Simulation summary

crystal & symmetry & functional & result \\
\hline
PtSe2 & Pnma & r2SCAN shifted to the HSE06 gap & computed absorption threshold measured from the band-gap energy 0.57 eV; E_onset (direct absorption, α = 10/μm) 0.99 eV; coefficient of direct absorption for 589 nm light 47 per μm; ideal solar cell efficiency η (thickness L = 0.5 μm, direct absorption) 4.2 % \\
RbAuNpSe₃ & Cmcm, No. 63 & r2SCAN+rVV10 shifted to the HSE06 gap & computed absorption threshold measured from the band-gap energy 0.30 eV; E_onset (direct absorption, α = 10/μm) 1.89 eV; coefficient of direct absorption for 589 nm light 17 per μm; ideal solar cell efficiency η (thickness L = 0.5 μm, direct absorption) 22.6 % \\
Cu₂MnSnSe₃S & Cm, No. 8 & r2SCAN shifted to the HSE06 gap & computed absorption threshold measured from the band-gap energy 0.03 eV; E_onset (direct absorption, α = 10/μm) 1.77 eV; coefficient of direct absorption for 589 nm light 19 per μm; ideal solar cell efficiency η (thickness L = 0.5 μm, direct absorption) 30.3 % \\
Ag₂MnAuCl₈ & P-1, No. 2 & r2SCAN+U shifted to the HSE06 gap & computed absorption threshold measured from the band-gap energy 0.11 eV; E_onset (direct absorption, α = 10/μm) 1.64 eV; coefficient of direct absorption for 589 nm light 29 per μm; ideal solar cell efficiency η (thickness L = 0.5 μm, direct absorption) 29.1 % \\
CsZnNpTe3 & Cmcm & r2SCAN+rVV10 shifted to the HSE06 gap & computed absorption threshold measured from the band-gap energy 0.13 eV; E_onset (direct absorption, α = 10/μm) 2.52 eV; coefficient of direct absorption for 589 nm light 8.7 per μm; ideal solar cell efficiency η (thickness L = 0.5 μm, direct absorption) 27.2 % \\
Ba₂CdUS₆ & C2/m, No. 12 & r2SCAN+rVV10 shifted to the HSE06 gap & computed absorption threshold measured from the band-gap energy 0.50 eV; E_onset (direct absorption, α = 10/μm) 2.55 eV; coefficient of direct absorption for 589 nm light 0.068 per μm; ideal solar cell efficiency η (thickness L = 0.5 μm, direct absorption) 12.8 % \\
TlAgZrSeS₂ & P2₁/m, No. 11 & r2SCAN shifted to the HSE06 gap & computed absorption threshold measured from the band-gap energy 0.64 eV; E_onset (direct absorption, α = 10/μm) 2.53 eV; coefficient of direct absorption for 589 nm light 2.6 per μm; ideal solar cell efficiency η (thickness L = 0.5 μm, direct absorption) 19.3 % \\
BaTi4O6 & Pmm2 & r2SCAN+U shifted to the HSE06 gap & computed absorption threshold measured from the band-gap energy 0.35 eV; E_onset (direct absorption, α = 10/μm) 0.93 eV; coefficient of direct absorption for 589 nm light 35 per μm; ideal solar cell efficiency η (thickness L = 0.5 μm, direct absorption) 4.2 % \\
CsPuMo₂O₈ & P-3m1, No. 164 & r2SCAN shifted to the HSE06 gap & computed absorption threshold measured from the band-gap energy 0.18 eV; E_onset (direct absorption, α = 10/μm) 2.97 eV; coefficient of direct absorption for 589 nm light 0.00 per μm; ideal solar cell efficiency η (thickness L = 0.5 μm, direct absorption) 8.7 % \\
Tl₄NpS₄ & C2/m, No. 12 & r2SCAN+rVV10 shifted to the HSE06 gap & computed absorption threshold measured from the band-gap energy 0.52 eV; E_onset (direct absorption, α = 10/μm) 3.09 eV; coefficient of direct absorption for 589 nm light 0.66 per μm; ideal solar cell efficiency η (thickness L = 0.5 μm, direct absorption) 14.4 % \\
Ca₂FeVO₆ & P2₁/c, No. 14 & r2SCAN+U shifted to the HSE06 gap & computed absorption threshold measured from the band-gap energy 0.17 eV; E_onset (direct absorption, α = 10/μm) 2.87 eV; coefficient of direct absorption for 589 nm light 0.00 per μm; ideal solar cell efficiency η (thickness L = 0.5 μm, direct absorption) 8.1 % \\
TlAgOsCl6 & C2 & r2SCAN+rVV10 shifted to the HSE06 gap & computed absorption threshold measured from the band-gap energy 0.06 eV; E_onset (direct absorption, α = 10/μm) 2.19 eV; coefficient of direct absorption for 589 nm light 2.3 per μm; ideal solar cell efficiency η (thickness L = 0.5 μm, direct absorption) 29.3 % \\
PtICl₃ & C2/m, No. 12 & r2SCAN+rVV10 shifted to the HSE06 gap & computed absorption threshold measured from the band-gap energy 0.46 eV; E_onset (direct absorption, α = 10/μm) 2.14 eV; coefficient of direct absorption for 589 nm light 6.9 per μm; ideal solar cell efficiency η (thickness L = 0.5 μm, direct absorption) 21.6 % \\
Fe2AsP3 & Pm & r2SCAN shifted to the HSE06 gap & computed absorption threshold measured from the band-gap energy 0.54 eV; E_onset (direct absorption, α = 10/μm) 2.26 eV; coefficient of direct absorption for 589 nm light 4.6 per μm; ideal solar cell efficiency η (thickness L = 0.5 μm, direct absorption) 16.4 % \\
Bi₂Te₂Se & P2₁/m, No. 11 & r2SCAN+rVV10 shifted to the HSE06 gap & computed absorption threshold measured from the band-gap energy 0.41 eV; coefficient of direct absorption for 589 nm light 56 per μm; ideal solar cell efficiency η (thickness L = 0.5 μm, direct absorption) 14.4 % \\
LiPaI₄ & C2/m, No. 12 & r2SCAN+rVV10 shifted to the HSE06 gap & computed absorption threshold measured from the band-gap energy 0.08 eV; E_onset (direct absorption, α = 10/μm) 1.45 eV; coefficient of direct absorption for 589 nm light 0.80 per μm; ideal solar cell efficiency η (thickness L = 0.5 μm, direct absorption) 22.4 % \\
CsKRuO₄ & P2₁/m, No. 11 & r2SCAN shifted to the HSE06 gap & computed absorption threshold measured from the band-gap energy 0.05 eV; E_onset (direct absorption, α = 10/μm) 2.85 eV; coefficient of direct absorption for 589 nm light 0.00 per μm; ideal solar cell efficiency η (thickness L = 0.5 μm, direct absorption) 4.9 % \\
La₃AuSiS₇ & P6₃, No. 173 & r2SCAN shifted to the HSE06 gap & computed absorption threshold measured from the band-gap energy 0.49 eV; E_onset (direct absorption, α = 10/μm) 3.44 eV; coefficient of direct absorption for 589 nm light 0.00 per μm; ideal solar cell efficiency η (thickness L = 0.5 μm, direct absorption) 4.8 % \\
SrNi₄O₈ & R-3m, No. 166 & r2SCAN+U shifted to the HSE06 gap & computed absorption threshold measured from the band-gap energy 0.37 eV; E_onset (direct absorption, α = 10/μm) 2.71 eV; coefficient of direct absorption for 589 nm light 0.88 per μm; ideal solar cell efficiency η (thickness L = 0.5 μm, direct absorption) 16.1 % \\
TiF₃ & Cmmm, No. 65 & r2SCAN+U shifted to the HSE06 gap & computed absorption threshold measured from the band-gap energy 0.44 eV; E_onset (direct absorption, α = 10/μm) 3.23 eV; coefficient of direct absorption for 589 nm light 0.00 per μm; ideal solar cell efficiency η (thickness L = 0.5 μm, direct absorption) 5.3 % \\
Cu₆OF₁₁ & P1, No. 1 & r2SCAN shifted to the HSE06 gap & computed absorption threshold measured from the band-gap energy 0.15 eV; E_onset (direct absorption, α = 10/μm) 2.37 eV; coefficient of direct absorption for 589 nm light 0.00 per μm; ideal solar cell efficiency η (thickness L = 0.5 μm, direct absorption) 18.2 % \\
KHg₂InSe₄ & I222, No. 23 & r2SCAN+rVV10 shifted to the HSE06 gap & computed absorption threshold measured from the band-gap energy 0.30 eV; E_onset (direct absorption, α = 10/μm) 3.17 eV; coefficient of direct absorption for 589 nm light 0.00 per μm; ideal solar cell efficiency η (thickness L = 0.5 μm, direct absorption) 12.4 % \\
CuCoO₃ & R-3, No. 148 & r2SCAN+U shifted to the HSE06 gap & computed absorption threshold measured from the band-gap energy 0.19 eV; E_onset (direct absorption, α = 10/μm) 2.37 eV; coefficient of direct absorption for 589 nm light 0.00 per μm; ideal solar cell efficiency η (thickness L = 0.5 μm, direct absorption) 14.6 % \\
Sr₂BiInS₅ & Cmc2₁, No. 36 & r2SCAN shifted to the HSE06 gap + spin-orbit coupling & computed absorption threshold measured from the band-gap energy 0.43 eV; E_onset (direct absorption, α = 10/μm) 2.72 eV; coefficient of direct absorption for 589 nm light 0.00 per μm; ideal solar cell efficiency η (thickness L = 0.5 μm, direct absorption) 9.5 % \\